First-principles data

r2SCAN predicts that tetragonal Be5Se2Te3 in I-4m2 has a theoretical energy gap of 2.33 eV.

r2SCAN+rVV10 predicts that monoclinic As6HfPu2Sr3 in C2/m has a total magnetic moment per atom of 0.00 μB/atom.

r2SCAN gives amorphous Y2O3 on GaP (remark: a learned potential made the glass; this method failed its lab check) a dielectric layer mass density of 4.997 g/cm³ and a gate dielectric optical permittivity ε_opt of 3.810.

r2SCAN+rVV10 predicts that triclinic Br5CNd3 in P-1 has a 5d-projected electron count per Nd site in the occupied bands of 1.9, an occupied Nd 5d band center relative to the valence band maximum of -3.81 eV, a 2p-projected electron count per C site in the occupied bands of 3.1, an occupied C 2p band center relative to the valence band maximum of -4.23 eV, a 4p-projected electron count per Br site in the occupied bands of 5.3 and an occupied Br 4p band center relative to the valence band maximum of -4.99 eV.

r2SCAN+rVV10 gives HfInB in P-6m2 a ρ of 10.27 g/cm³, a cohesive energy E_c of 5.84 eV/atom and a density of states at the Fermi energy of 0.406 per eV per atom.

HSE06 predicts that orthorhombic CoHf2LaN4 in Cmcm has a theoretical energy gap of 0.00 eV.

r2SCAN+rVV10 gives monoclinic Pt2Se3Te in C2/m an exfoliation energy of 18.6 meV/Å^2, an E_exfol/atom of 76 meV per atom and an E_exf (lower-energy stacking) of 21.4 meV/Å^2.

r2SCAN+U gives Co2Te3O8 in C2/c a hole effective mass along a direction 7° from [101] of 4.9 m_e, a hole effective mass along a direction 12° from [10−1] of 7.4 m_e and a hole effective mass along [010] of 9.7 m_e.

r2SCAN gives orthorhombic MoTi in Cmmm a mean Bader effective charge Q_B of Ti of 0.95 e and a mean Bader effective charge Q_B of Mo of -0.95 e.

r2SCAN shifted to the HSE06 gap gives monoclinic B3O6Sm in C2/c an index of refraction at 589 nm for light polarized 14° from the c-axis of 1.70, a n(589 nm) at 50° from the a axis of 1.77 and a refractive index at 589 nm for light polarized along b of 1.78.

r2SCAN shifted to the HSE06 gap predicts that monoclinic K2O6SnTl2 in C2/m has a theoretical absorption onset relative to the band gap of 0.69 eV, a threshold energy for direct absorption of 10 per micrometer of 3.76 eV, an absorption coefficient at 589 nm from direct transitions of 0.00 per μm and an ideal solar cell efficiency for a 0.5 μm thick absorber with direct absorption only of 3.8 %.

vdW-DF-cx predicts that InBi2Te4 in R-3m has a near-Fermi-level density of states (DOS, window half-width ≈ 0.2 eV) of 0.480 states/eV per atom.

r2SCAN+rVV10 with HSE06 band edges predicts that O incorporated on the Br sublattice (OBr) in orthorhombic AsBa2BrSe3 in Pnma (remark: further charges may be stable) has a number of unpaired electrons (q = 0) of 1 and a number of unpaired electrons (q = -1) of 0.00.

r2SCAN+U predicts that orthorhombic CuO5Se2 in Pbcn has an E_hull of 21 meV per atom and a ρ of 4.75 g/cm³.

r2SCAN+rVV10 predicts that tetragonal La2SSb2Te in P4mm has a cell volume per atom of 28.9 Å³ per atom.

r2SCAN predicts that BaPt2InSn in P21/m has a Drude plasma energy ħΩ_p of 3.81 eV, a v_F,rms of 4.85 ×10⁵ m/s, a ρ·λ of 17.6 ×10⁻¹⁶ Ω m², a minimum plasma frequency of 3.14 eV, a maximum Drude plasma frequency of 4.57 eV and a resistivity–mean free path product along the best axis of 12.3 ×10⁻¹⁶ Ω m².

r2SCAN gives hexagonal Ir9Si2Sn3Y3 in P-62m a 4d-projected electron count per Y site in the occupied bands of 2.1, an occupied Y 4d band centre relative to E_F of -3.06 eV, a 5d-projected electron count per Ir site in the occupied bands of 8.1, an occupied Ir 5d band centre relative to E_F of -2.88 eV, a 5s-projected electron count per Sn site in the occupied bands of 1.3 and an occupied Sn 5s band centre relative to E_F of -8.69 eV.

r2SCAN+rVV10 predicts that AgMg2SnSe4 in I-42m has a second-order elastic constant C11 of 55.1 GPa, a second-order elastic constant C12 of 43.5 GPa, a second-order elastic constant C13 of 43.6 GPa, a second-order elastic constant C33 of 54.7 GPa, a second-order elastic constant C44 of 3.5 GPa and a second-order elastic constant C66 of 11.4 GPa.

r2SCAN gives orthorhombic CaCrMg2N4 in Pmn2_1 (at T = 600 K) a lattice contribution to the thermal conductivity of 5.1 W/m-K, a κ_lat without phonon-isotope scattering of 5.1 W/m-K, a lattice thermal conductivity at a grain size of 100 nm of 3.7 W/m-K, a lattice contribution to the thermal diffusivity of 1.8 mm²/s, an isochoric heat capacity Cv of 2.87 MJ/(m³ K) and a specific-heat-weighted anharmonic phonon linewidth in percent of frequency of 2.9.

SevenNet-l3i5 (machine-learned potential) predicts that PtIn2 in Fm-3m (+1.5% shear strain between [110] and [001]) has an energy difference ΔE with respect to the unstrained lattice of 0.286 meV per atom and a shear stress σ_s of 0.268 GPa.

r2SCAN gives orthorhombic Al4CeNi (010) in Cmcm (Al-terminated, with Ce beneath) an E_vac − E_F of 3.80 eV.

G0W0 with spin-orbit coupling gives orthorhombic AlIn2N3 in Cmc2_1 a theoretical energy gap of 2.20 eV.

r2SCAN predicts that monoclinic BaO5Ti2 in C2 has a pressure derivative of the highest mode frequency of 2.6 cm-1/GPa, a Grüneisen constant of the highest-frequency vibration of 0.38, a smallest Gruneisen parameter of phonon modes at 50 cm-1 and above of -0.52 and an incompressibility of 129 GPa.

PBEsol gives orthorhombic Al3Bi8Ga5 in Amm2 a near-Fermi-level density of states (DOS, window half-width ≈ 0.4 eV) of 0.093 states/eV per atom.